DFT results

With PBEsol+DMFT, we obtain for Cr$_3$Ge (Fm-3m, No. 225) (-1% biaxial strain in the (111) plane) an electronic heat capacity coefficient γ of 15.500 mJ/(mol K²).

With PBEsol+DMFT, we obtain for NiPdZn$_2$As$_2$ (P-4m2, No. 115) (-0.75% uniaxial strain along [100]) an electronic heat capacity coefficient γ of 5.436 mJ/(mol K²).

With PBEsol+DMFT, we obtain for VPt$_2$ (Cmcm, No. 63) an electronic heat capacity coefficient γ of 8.112 mJ/(mol K²).

With PBEsol+DMFT, we obtain for FeAl (Imma, No. 74) (at 6 GPa) (remark: doubtful: the cells may differ in a second way, such as a distortion that only some of them made, so their differences needn't come from the stated change) an electronic heat capacity coefficient γ of 15.936 mJ/(mol K²).

Calculations on Zr$_2$TiCo$_6$P$_6$ (Fmmm, No. 69) with PBEsol+DMFT yield an electronic heat capacity coefficient γ of 57.57 mJ/(mol K²).

Calculations on Ba$_2$PdCuP$_2$ (Amm2, No. 38) with PBEsol+DMFT yield an electronic heat capacity coefficient γ of 3.024 mJ/(mol K²).

Calculations on TiAu2Sn (P4/mmm) with PBEsol+DMFT yield an electronic heat capacity coefficient γ of 8.876 mJ/(mol K²).

With PBEsol+DMFT, we obtain for CdSr$_2$RhO$_5$ (Immm, No. 71) (-2.25% biaxial strain in the (001) plane, other dimensions held) an electronic heat capacity coefficient γ of 4.932 mJ/(mol K²).

With PBEsol+DMFT, we obtain for MoAl (Pmma, No. 51) an electronic heat capacity coefficient γ of 2.912 mJ/(mol K²).

Calculations on Ta$_2$PdSb$_3$ (P-4m2, No. 115) with PBEsol+DMFT yield an electronic heat capacity coefficient γ of 9.108 mJ/(mol K²).

Calculations on the (100) surface of TiTaNb (I4mm) (4.9 Å film) with PBEsol+DMFT yield an electronic heat capacity coefficient γ of 10.137 mJ/(mol K²).

With PBEsol+DMFT, we obtain for NbNiCo$_4$ (F-43m, No. 216) (on the lattice of NbRhCo4) an electronic heat capacity coefficient γ of 77.52 mJ/(mol K²).